First-principles data

Calculations on tetragonal Mg2Ir3PtGe4 (P-4m2) with DFT-r2SCAN yield a G of 35.2 GPa, a Young's modulus of 98.1 GPa, a Poisson's ratio (μ) of 0.39, a ρ of 10.8 g cm⁻³, a B of 153 GPa and an elastic anisotropy index Aᵁ of 1.4.
With DFT-r2SCAN, we obtain for monoclinic FeCo4Ni2CuB4 (Pm) a G of 119 GPa and a Young's modulus of 307 GPa.
With DFT-r2SCAN, we obtain for wurtzite zinc telluride (P63mc) a G of 25 GPa and a Young's modulus of 64 GPa. In the lab, ZnTe (F-43m) shows a shear modulus of 23 GPa (polycrystal, 298 K) and a Young's modulus of 61.1 GPa.
Calculations on BaCaRh2N2 (P-4m2) with DFT-r2SCAN yield a G of 47.9 GPa, a Young's modulus of 125 GPa, a Poisson's ratio (μ) of 0.31, a ρ of 6.20 g cm⁻³, a B of 96.9 GPa and an elastic anisotropy index Aᵁ of 2.4.